Calculated properties

At the LDA level, CuSc2ZrO (P4/mmm) shows a B_0 of 138 GPa.